DFT results

formula, space group, system, theory, result
tetragonal Hf₂Si (dihafnium silicide), I4/mcm, with the lattice vectors of Hf₂Ge, r²SCAN, "density of states within about 0.2 eV of the Fermi energy 0.371 states/eV per atom; direction-averaged ω_p 3.576 eV; ω_p (basal plane) 2.780 eV; ħω_p,c 4.787 eV; orientation-averaged ρλ product 20.00 10⁻¹⁶ Ω m²; basal-plane ρλ 30.45 10⁻¹⁶ Ω m²"
orthorhombic ordered Sc₂FeIn₀.₅Al₀.₅, Pmmm, +2.4% equibiaxial strain in (010), GGA-PBE, density of states within about 0.2 eV of the Fermi energy 0.404 states/eV per atom; strain energy per atom 10.64 meV/atom; average in-plane stress (tensile positive) 3.837 GPa